DFT results

When a-Si0.6Nb0.4O1.6N0.4 on a GaN substrate is calculated with dielectric-dependent PBE0 (remark: a learned potential made the glass), the calculated gate dielectric bandgap is 5.20 eV.

We ran HSE06 with r2SCAN's spin-orbit shift on the 2D heterostructure Cu2WS4/HfNBr and found that its calculated band gap of HfNBr is 2.972 eV and its calculated band gap of Cu2WS4 is 2.485 eV.

We ran r2SCAN on rock-salt YAs [Fm-3m] and found that its absorption cross section per particle volume (C_abs/V) for a small sphere immersed in water, 400 to 700 nm is 12 μm²/μm³ and its absorption cross section per particle volume (C_abs/V) for a small sphere immersed in water, 700 to 1350 nm is 3.7 μm²/μm³.

We ran r2SCAN+rVV10 on the LaCuO3 (10-14)/Sr2GeSe4 (100) interface, coincidence cell 2 and found that its minimum atom–atom distance between film and substrate is 1.81 angstrom and its dipole potential step across the interface is 1.80 eV.

We ran r2SCAN+U on triclinic Cu2MnPaO6 [No. 1] and found that its VB1–VB2 splitting in the spin channel of the VBM is 0.21 eV.

When tetragonal KNa2CuO2 [No. 107] is calculated with r2SCAN, the electron Fröhlich coupling constant is 3.68, the electron polaron stabilization energy is 125 meV, the electron effective mass including polaronic renormalisation is 1.9 m_0, the Frohlich coupling strength for holes is 8.42 and the averaged LO-phonon energy ELO is 32 meV.

We ran r2SCAN+rVV10 shifted to the HSE06 gap on CsLiCeBr6 [P-31c] and found that its calculated optical absorption onset relative to Eg is 0.16 eV, its lowest photon energy with direct absorption coefficient α_dir ≥ 10 μm⁻¹ is 2.88 eV, its α_direct at λ = 589 nm is 0.00 per μm and its theoretical maximum power conversion efficiency of a 0.5 μm thick solar cell from direct absorption is 6.7 %.

When hexagonal Nb4InC2Se [No. 187] is calculated with r2SCAN, the enthalpy of formation is -0.64 eV per atom.

We ran r2SCAN on tetragonal Ca2MgZn4Al3 [No. 115] and found that its lightness in the CIE L*a*b* color space is 80, its redness (a*) is -5, its yellowness (b*) is 2 and its CIELAB chroma C* is 5.

We ran HSE06 on K_{i} migration in α-quartz GeO2 [No. 152] (q = +1) and found that its E_mig along [0 0 1] is 0.24 eV.

We ran r2SCAN on trigonal ScAl3N4 [No. 156] (-0.5% biaxial strain in the (0001) plane) and found that its minimum optical phonon frequency ω_min at the Γ point (imaginary modes negative) is 116.9 1/cm, its mean κ_lat (T = 300 K) is 98.87 W/(m K), its 300 K lattice thermal conductivity (LTC) transverse to the c axis is 126.7 W/(m K), its κph ∥ c at room temperature is 43.23 W/(m K) and its average lattice thermal conductivity of the isotopically pure crystal at room temperature is 98.95 W/(m K).

When hexagonal Mg3Ru2PdSn3 [No. 189] is calculated with r2SCAN, the G is 47.5 GPa, the Young modulus is 125 GPa, the ν is 0.32, the density ρ is 7.69 g cm⁻³, the inverse volume compressibility is 112 GPa and the elastic anisotropy index Aᵁ is 0.21.